We ran r²SCAN on Mg$_{3}$Ir (P6$_{3}$/mmc, No. 194) and found that its total spin moment per formula unit is 0.00 μB. When MgNi$_{3}$O$_{7}$ (R$\bar{3}$c, No. 167) is calculated with r²SCAN, the total spin moment per formula unit is 0.00 μB.